First-principles data

Q: What does a learned potential, in random cells that it relaxed and DFT didn't give for Ag₂CuAsS₄ in I4̄2m, tetragonal (pair: Ag Cu)?
A: The MLIP ordering energy (MLIP-relaxed cells, no DFT relaxation) is 2 meV/atom.